{"formula": "C11H12Cl2", "sg": "P-1", "xc": "r2SCAN+rVV10", "dE_g/dP [meV/GPa]": -27.7, "calculated derivative of the band gap with respect to ln V [eV]": 0.25, "calculated change in the smallest direct energy gap per unit volumetric strain [eV]": 0.42, "inverse volume compressibility [GPa]": 9.1}
{"formula": "MgCoCrS4", "sg": "Imma", "xc": "DFT-r2SCAN", "dE_g/dP [meV/GPa]": -8.1, "calculated derivative of the band gap with respect to ln V [eV]": 0.77, "calculated change in the smallest direct energy gap per unit volumetric strain [eV]": 1.23, "volume dependence of the magnetic moment, ∂ln m/∂ln V": 0.36, "inverse volume compressibility [GPa]": 95.2}